Simulation summary

At the DFT (r2SCAN) level, tetragonal Li₂LaPrO₂Se₂ in P4mm, tetragonal shows a hole mass (in the ab plane) of 0.72 m_e and a hole mass (along c) of 1.7 m_e. At the r2SCAN+rVV10 level, trigonal CsRbPb₂Sb₂ in P3m1, trigonal shows a hole mass (in the ab plane) of 0.41 m_e and a hole mass (along c) of 0.31 m_e.